Simulation summary

Task: estimate the r2SCAN+rVV10 result for AsP (C2/m).
Answer: absorption cross section per unit volume of a small sphere in water from 400 to 700 nm 3.5 μm²/μm³ and absorption cross section per unit volume of a small sphere in water from 700 to 1350 nm 0.15 μm²/μm³

Q: What does r²SCAN give for Cu3RhSn4Sr2 (P-4m2)?
A: The absorption cross section per unit volume of a small sphere in water from 400 to 700 nm is 26 μm²/μm³ and the absorption cross section per unit volume of a small sphere in water from 700 to 1350 nm is 4.7 μm²/μm³.

Q: What does r²SCAN give for Ca2LaPd2 (P21/m)?
A: The absorption cross section per unit volume of a small sphere in water from 400 to 700 nm is 27 μm²/μm³ and the absorption cross section per unit volume of a small sphere in water from 700 to 1350 nm is 7.2 μm²/μm³.

Q: What does r²SCAN give for CuMg3Pd12 (P4/mmm)?
A: The absorption cross section per unit volume of a small sphere in water from 400 to 700 nm is 18 μm²/μm³ and the absorption cross section per unit volume of a small sphere in water from 700 to 1350 nm is 4.4 μm²/μm³.

Task: estimate the r²SCAN result for Hf2LiMgRh4 (R-3m).
Answer: absorption cross section per unit volume of a small sphere in water from 400 to 700 nm 20 μm²/μm³ and absorption cross section per unit volume of a small sphere in water from 700 to 1350 nm 4.2 μm²/μm³

Task: estimate the r²SCAN result for Hf3AlB4 (Pmmm).
Answer: absorption cross section per unit volume of a small sphere in water from 400 to 700 nm 12 μm²/μm³ and absorption cross section per unit volume of a small sphere in water from 700 to 1350 nm 5.3 μm²/μm³

Task: estimate the r²SCAN result for MoRhV6 (Cmmm).
Answer: absorption cross section per unit volume of a small sphere in water from 400 to 700 nm 9.9 μm²/μm³ and absorption cross section per unit volume of a small sphere in water from 700 to 1350 nm 3.2 μm²/μm³

Task: estimate the r²SCAN result for Ga2NiZn (Cmcm).
Answer: absorption cross section per unit volume of a small sphere in water from 400 to 700 nm 8.2 μm²/μm³ and absorption cross section per unit volume of a small sphere in water from 700 to 1350 nm 4.5 μm²/μm³

Q: What does r²SCAN give for YSc5Zn4 (P4/mmm)?
A: The absorption cross section per unit volume of a small sphere in water from 400 to 700 nm is 20 μm²/μm³ and the absorption cross section per unit volume of a small sphere in water from 700 to 1350 nm is 7.5 μm²/μm³.

Q: What does r²SCAN give for MgY4Zn3 (Pmmm)?
A: The absorption cross section per unit volume of a small sphere in water from 400 to 700 nm is 17 μm²/μm³ and the absorption cross section per unit volume of a small sphere in water from 700 to 1350 nm is 6.5 μm²/μm³.

Q: What does r²SCAN give for ZrCu9In2 (R-3m)?
A: The absorption cross section per unit volume of a small sphere in water from 400 to 700 nm is 17 μm²/μm³ and the absorption cross section per unit volume of a small sphere in water from 700 to 1350 nm is 3.4 μm²/μm³.

Task: estimate the r2SCAN+rVV10 result for Y4GeTe4 (C2/m).
Answer: absorption cross section per unit volume of a small sphere in water from 400 to 700 nm 12 μm²/μm³ and absorption cross section per unit volume of a small sphere in water from 700 to 1350 nm 2.9 μm²/μm³